monoclinic AgAl6 [C2/m]; MACE-MPA-0 (machine-learned potential); unit-cell volume (14 atoms): 233.3 Å³
trigonal InGa2Al3N6 [P3m1]; HSE06 hybrid DFT; unit cell volume (Z = 1): 138.0 Å³
cubic In2MnCuF6 [Fm-3m]; MACE-MPA-0 (machine-learned potential); unit cell volume (Z = 4): 617.7 Å³
MgCdGeSiO6 [R3]; PET-MAD-S 1.6 (machine-learned potential); volume of the conventional unit cell (hexagonal axes): 300.8 Å³; number of atoms in the cell: 30
ZrI2Br [C2/m]; HSE06 hybrid DFT; cell volume (16 atoms): 637.6 Å³
Nb2Se5 [C2/c]; vdW-DF3-opt1; cell volume: 648.3 Å³; number of formula units Z: 4
cubic PtLi7 [Fm-3m]; r2SCAN meta-GGA; unit cell volume: 495.0 Å³; number of atoms in the cell: 32
Ge3SnSi2N8 [R-3m]; DFT (PBE); conventional cell volume (hexagonal axes): 427.2 Å³; number of formula units Z: 3
trigonal LaBiTiO6 [P312]; r2SCAN+rVV10; volume of the unit cell (Z = 1): 127.6 Å³
monoclinic Ba2B6O9(OH)4 [P2_1]; BEEF-vdW; cell volume V: 522.0 Å³; number of atoms in the cell: 50
cubic Eu3CdO4 [Pm-3m]; DFT (PBE); unit cell volume (Z = 1): 128.0 Å³
orthorhombic HfV2N3 [Immm]; r2SCAN meta-GGA; unit cell volume: 121.6 Å³; number of atoms in the cell: 12